Ta5Nb4W [P4/mmm]
functional: r2SCAN meta-GGA
wavelength (dip in reflectance): 560 nm
reflectance (dip in reflectance): 45 %

Sm4Ni10As7 [P-6, no. 174]
functional: r2SCAN+rVV10
lowest plasma frequency of any direction: 1.13 eV
highest plasma frequency: 2.47 eV
root-mean-square Fermi velocity: 1.60 10⁵ m/s
resistivity times mean free path: 30.0 10⁻¹⁶ Ω m²
resistivity times mean free path, along the best axis: 15.6 10⁻¹⁶ Ω m²
resistivity times mean free path, along the worst axis: 55.9 10⁻¹⁶ Ω m²